Calculated properties

crystal; symmetry; system; theory; remark; result
Tl2HfBr5I; I4mm; -; r2SCAN+rVV10; -; "onset of strong absorption (10 per μm) 3.271 eV; reflectance at 589 nm 16.59 %; refractive index at 589 nm 2.374; extinction coefficient at 589 nm 0.000; refractive index at 193 nm 1.964; extinction coefficient at 193 nm 1.658"
Au2RuSe3; Pm; -; r2SCAN+rVV10; -; "density 9.76 g/cm³; energy above competing phases 68 meV/atom; cohesive energy 3.97 eV/atom; states at Fermi level 0.13 per eV per atom"
Sn₃TeSe₅; #146; -1.5% biaxial strain parallel to (0001); LDA; -; lowest optical phonon at the zone centre (negative if imaginary) 54.13 cm⁻¹
LiSc₂In; #63; -; HSE06; -; lowest optical phonon at the zone centre (negative if imaginary) 48.88 cm⁻¹
AgCu2VSe4; P-42m; electrons; r2SCAN + spin-orbit coupling; The undoped crystal's own electrons and holes change the coefficient by 10 μV/K or more up to 10¹⁸ per cm³ at 600 K and up to 10¹⁹ at 900 K, and the second set's often at heavier doping and lower temperature too. Those values, of which some even have their sign reversed, hang on the gap, and on giving electrons and holes the same relaxation time. r2SCAN usually makes a gap too narrow. HSE06 gives these bands a gap of 1.59 eV; "Seebeck coefficient at 900 K (doping 1e+18 per cm³) 356 μV/K; Seebeck coefficient at 900 K (doping 1e+19 per cm³) -246 μV/K; Seebeck coefficient at 900 K (doping 1e+20 per cm³) -425 μV/K; Seebeck coefficient at 900 K (doping 1e+21 per cm³) -237 μV/K"
Mg₂Pd₃Ti₂O₁₂; #10; -; r2SCAN+U; -; volume 12.2 Å³ per atom
Ba₁₄SrIr; #44; -; r2SCAN; -; net spin moment (with spin-orbit coupling) 0.20 μB per formula unit
zircon-type ZrSiO₄; -; vacancy-H pair (V_O–Hᵢ); HSE06; the atom fills the vacancy; binding energy (positive if they attract) (Fermi level at mid-gap) 1.72 eV
Dy₃Pt₅Ga₆; #71; -; r2SCAN; -; "density 12.60 g/cm³; energy above competing phases -9 meV/atom; states at Fermi level 0.37 per eV per atom"
CuMgInTe₃; #8; In antisite on the Mg site (InMg); HSE06; -; "transition level above valence band (+1/0) 1.40 eV; transition level below conduction band (+1/0) 0.02 eV"
PaHTeS; #160; -; r2SCAN+rVV10; -; "field gradient Vzz (Te) -1.68 ×10²¹ V/m²; field gradient's asymmetry (Te) 0.00; field gradient Vzz (S) 0.62 ×10²¹ V/m²; field gradient's asymmetry (S) 0.00; quadrupole coupling size (S) 1.03 MHz; highest NQR line (S) 0.516 MHz"
CaZn₂Sn₂; #129; -; r2SCAN; -; "unscreened plasma energy of free electrons 4.73 eV; least unscreened plasma energy over polarisations 1.55 eV; lowest plasmon 12.43 eV; sunlight absorbed by an opaque piece 41 %; daylight through a 10 nm film 15 %; width of hyperbolic range 0.64 eV"
Ba₂SbAt; #166; -; r2SCAN+rVV10 shifted to the HSE06 gap; -; "refractive index at 589 nm (across c) 3.02; refractive index at 589 nm (along c) 2.93"
Tl3Bi3PaS8; R-3m; -; HSE06; -; calculated band gap 0.85 eV
okayamalite (Ca₂SiB₂O₇); -; O vacancy (VO), Wyck. 8f, x/a = 0.08, y/b = 0.18, z/c = 0.81; r2SCAN with HSE06 band edges; further charges may be stable; emission width at 300 K (hole capture at charge -1) 0.92 eV
P-6m2 InSe(0001) on I4/mmm La2O2Te(101); -; -; r2SCAN+rVV10; -; "work of separation 0.356 J/m²; shortest distance across 3.30 Å; interface dipole 1.25 eV"